When AgCrSnSe$_{2}$S$_{2}$ (Imm2) is calculated with r2SCAN meta-GGA, the percentage lattice strain Δa/a at 1% volume dilatation is 0.40, the percent change in lattice parameter b per 1% change in volume is 0.26 and the percent change in lattice parameter c per 1% change in volume is 0.34.
When AlTi$_{2}$O$_{5}$ (Cmcm) is calculated with r2SCAN+U, the percentage lattice strain Δa/a at 1% volume dilatation is 0.23, the percent change in lattice parameter b per 1% change in volume is 0.31 and the percent change in lattice parameter c per 1% change in volume is 0.47.
When Zr(PO$_{4}$)F (C2/c) is calculated with r2SCAN meta-GGA, the percentage lattice strain Δa/a at 1% volume dilatation is -0.16, the percent change in lattice parameter b per 1% change in volume is 0.89 and the percent change in lattice parameter c per 1% change in volume is 0.22.
When BiSeBr (Pnma) is calculated with r2SCAN+rVV10, the percentage lattice strain Δa/a at 1% volume dilatation is 0.13, the percent change in lattice parameter b per 1% change in volume is 0.13 and the percent change in lattice parameter c per 1% change in volume is 0.74.